According to hybrid DFT (HSE06), intermetallic TiV4W [F-43m, cubic] has a unit-cell volume of 337.8 Å³ and a number of formula units Z of 4.
According to DFT (r2SCAN), intermetallic Ti6CuGa [P-6m2, hexagonal] has a unit cell volume (Z = 1) of 128.0 Å³.
At the PET-OMat-S (machine-learned potential) level, intermetallic Ag4Cu [C2/c, monoclinic] shows a unit cell volume (20 atoms) of 334.1 Å³.
At the DFT (r2SCAN) level, intermetallic La8CoNi2Ir [P2/m, monoclinic] shows a cell volume (12 atoms) of 371.3 Å³.
According to rVV10, PtS2Cl2 [C2/m, monoclinic] has a unit cell volume of 213.2 Å³ and a number of atoms in the cell of 10.
At the DFT (PBE) level, monoclinic Li2ZrO3 [C2/c, monoclinic] shows a conventional cell volume (24 atoms) of 249.0 Å³.
At the SCAN+rVV10 level, A15 V3Pd shows a unit cell volume (Z = 2) of 106.9 Å³.
At the r²SCAN+U level, CrTiSbO6 [Cmm2, orthorhombic] shows a unit cell volume of 385.2 Å³ and a number of atoms in the cell of 36.
At the PET-OMat-S (machine-learned potential) level, PtGa4 [Ccce] (remark: doubtful: it relaxed to a cell whose proportions differ from the given one's by over 8%) shows a volume of the conventional unit cell of 384.2 Å³ and a number of formula units Z of 4.
According to AM05, cubic antiperovskite Ba3SnO has a unit cell volume of 160.7 Å³ and a number of atoms in the cell of 5.
According to EAM (force field), intermetallic Au5Ag [P-6m2, hexagonal] has a unit-cell volume (6 atoms) of 101.9 Å³.
At the PBE+D3 level, ErPt3 [Pm-3m] shows a volume of the unit cell of 66.48 Å³ and a number of atoms in the cell of 4.